Computed values

Crystal; Space group; Functional; Average volume per atom [A^3/atom]
Cs2Ni2W3O12; P213, #198; r2SCAN+U; 17
MgReF6; R-3, #148; DFT-r2SCAN; 13